Computed values

Within r2SCAN meta-GGA, Ba2PdPt3Sn4 (P-4m2) is found to have a density of states at the Fermi level with spin-orbit coupling of 0.48 per eV per atom. SrPdAuGa2 (P4/nmm) was studied in r2SCAN meta-GGA, where its density of states at the Fermi level with spin-orbit coupling equals 0.47 per eV per atom. Within r2SCAN meta-GGA, FeOTe (Cmmm) is found to have a density of states at the Fermi level with spin-orbit coupling of 0.51 per eV per atom. Ca3Au2Zn (P4/mmm) was studied in r2SCAN meta-GGA, where its density of states at the Fermi level with spin-orbit coupling equals 0.53 per eV per atom. Within r2SCAN meta-GGA, Ti2Co2Pt2ZnAl (P-4m2) is found to have a density of states at the Fermi level with spin-orbit coupling of 0.33 per eV per atom and a cohesion energy calculated with SO coupling of 5.00 eV/atom. Within r²SCAN+rVV10, Ba3Sn2N2 (P21/m) is found to have a density of states at the Fermi level with spin-orbit coupling of 0.18 per eV per atom. Within r2SCAN meta-GGA, Ta6CN2 (P-31m) is found to have a density of states at the Fermi level with spin-orbit coupling of 0.30 per eV per atom and a cohesion energy calculated with SO coupling of 7.83 eV/atom. Within r2SCAN meta-GGA, Y2RuAu (P4/mmm) is found to have a density of states at the Fermi level with spin-orbit coupling of 0.49 per eV per atom. Within r2SCAN meta-GGA, La2Pt3Zn2 (Cmcm) is found to have a density of states at the Fermi level with spin-orbit coupling of 0.50 per eV per atom and a cohesion energy calculated with SO coupling of 4.71 eV/atom. Within r2SCAN meta-GGA, Ag9Au4Zn11 (Cmmm) is found to have a density of states at the Fermi level with spin-orbit coupling of 0.23 per eV per atom. Within r2SCAN meta-GGA, YRh2Sn (P63/mmc) is found to have a density of states at the Fermi level with spin-orbit coupling of 0.63 per eV per atom. Within r2SCAN meta-GGA, Er2Pd2Pb (P4/mbm) is found to have a density of states at the Fermi level with spin-orbit coupling of 0.53 per eV per atom. Within r²SCAN+rVV10, InBi4 (C2/m) is found to have a density of states at the Fermi level with spin-orbit coupling of 0.48 per eV per atom. Within r2SCAN meta-GGA, Cr2RuIr5 (Amm2) is found to have a density of states at the Fermi level with spin-orbit coupling of 0.69 per eV per atom and a cohesion energy calculated with SO coupling of 5.82 eV/atom. Ba2CaPd3Sb4 (P-4m2) was studied in r²SCAN+rVV10, where its density of states at the Fermi level with spin-orbit coupling equals 0.42 per eV per atom. CaBi4Cu3O12 (Im-3) was studied in r2SCAN meta-GGA, where its density of states at the Fermi level with spin-orbit coupling equals 0.11 per eV per atom. ScIr4Ga3 (P4/mmm) was studied in r2SCAN meta-GGA, where its density of states at the Fermi level with spin-orbit coupling equals 0.23 per eV per atom. NaPaSe2 (R-3m) was studied in r²SCAN+rVV10, where its density of states at the Fermi level with spin-orbit coupling equals 0.58 per eV per atom. NbPd2Pt3 (P21/m) was studied in r2SCAN meta-GGA, where its density of states at the Fermi level with spin-orbit coupling equals 0.56 per eV per atom. La3As2Te (Immm) was studied in r²SCAN+rVV10, where its density of states at the Fermi level with spin-orbit coupling equals 0.33 per eV per atom. Hf2SnN (R3m) was studied in r2SCAN meta-GGA, where its density of states at the Fermi level with spin-orbit coupling equals 0.33 per eV per atom. T-type Yb2S3 was studied in r²SCAN+rVV10, where its density of states at the Fermi level with spin-orbit coupling equals 0.44 per eV per atom. LiInSbS4 (Imma) was studied in r2SCAN meta-GGA, where its density of states at the Fermi level with spin-orbit coupling equals 0.38 per eV per atom. Within r2SCAN meta-GGA, PdAu2Sn4 (C2/m) is found to have a density of states at the Fermi level with spin-orbit coupling of 0.33 per eV per atom.